DFT results

rev-vdW-DF2 gives orthorhombic InAlSe3 (space group No. 36) a unit cell volume (20 atoms) of 519.6 Å³.

PBE gives rhombohedral KBiO3 (space group No. 167) a unit cell volume (hexagonal axes, 30 atoms) of 460.9 Å³.

r2SCAN predicts that orthorhombic HfGe2SiO8 (space group No. 65) has a unit cell volume of 233.4 Å³ and a number of formula units Z of 2.

r2SCAN gives C15b HfNi5 a unit cell volume (24 atoms) of 289.0 Å³.